With DFT-r2SCAN, we obtain for CsRbHfCl6 [P3m1] a net magnetic moment of 0.00 μB/formula unit. Calculations on ZrVSe2Te2 [P3m1] with DFT (LDA) (remark: another spin order may be lower) yield a net magnetic moment of 0.85 μB/formula unit. With PBEsol+SOC, we obtain for TaFeIrNi [Pmmm] a net magnetic moment of 1.60 μB/formula unit. With DFT-PBE, we obtain for AgCu2CrCl6 [R-3] a net magnetic moment of 3.0 μB/formula unit. With r2SCAN+U, we obtain for TiRuO4 [Pbcn] a net magnetic moment of 0.00 μB/formula unit. Calculations on Na5VF9 [Pmc21] with DFT-r2SCAN (remark: another spin order may be lower) yield a net magnetic moment of 1.01 μB/formula unit. With DFT-r2SCAN, we obtain for AgGaOS [P21/c] a net magnetic moment of 0.00 μB/formula unit. Calculations on MnTiCl6 [R-3] with optB86b-vdW+SOC (remark: another spin order may be lower) yield a net magnetic moment of 5.00 μB/formula unit. With DFT-r2SCAN, we obtain for Ag3PtF8 [C222] a net magnetic moment of 0.98 μB/formula unit. With DFT-PBE, we obtain for MgNiGa2 [Cmcm] a net magnetic moment of 0.00 μB/formula unit. With DFT-r2SCAN, we obtain for Ba2V3O9 [P21] a net magnetic moment of 0.00 μB/formula unit. Calculations on LaPtSb [P63/mmc] with DFT-r2SCAN yield a net magnetic moment of 0.00 μB/formula unit. Calculations on rock-salt CdS [Fm-3m] with HSEsol yield a net magnetic moment of 0.00 μB/formula unit. Calculations on Ni4MnGe3 [Im-3m] with DFT-PBEsol (remark: not the ground state) yield a net magnetic moment of 3.87 μB/formula unit. Calculations on LiMgMnV6O12 [Imma] with DFT-HSE06 (remark: the magnetic order is undecided) yield a net magnetic moment of 6.00 μB/formula unit. With r2SCAN+U, we obtain for CaDyV2O6 [P21] (remark: 4f moments left out; the magnetic order is undecided) a net magnetic moment of 3.0 μB/formula unit. With r2SCAN+rVV10, we obtain for K2AsO2(N3) [Ama2] a net magnetic moment of 0.00 μB/formula unit. Calculations on Mn2AlB2 MAB phase [Cmmm] with SCAN (remark: other calculations of this phase find no net moment) yield a net magnetic moment of 0.89 μB/formula unit. Calculations on CaRh [Cmcm] with DFT-r2SCAN (remark: the magnetic order is undecided) yield a net magnetic moment of 0.2 μB/formula unit. With DFT-r2SCAN, we obtain for HgNpGe2O8 [C2/m] a net magnetic moment of 0.00 μB/formula unit. With DFT-PBE, we obtain for Gd2ZnTiO6 [P21/c] a net magnetic moment of 0.00 μB/formula unit. With r2SCAN+U, we obtain for Ca2FeNb2O8 [C2/c] a net magnetic moment of 4.00 μB/formula unit. Calculations on RbBiSe2 [P63/mmc] with r2SCAN+rVV10 yield a net magnetic moment of 0.00 μB/formula unit. With DFT-HSE06, we obtain for Hf2ON2 [Cmc21] a net magnetic moment of 0.00 μB/formula unit.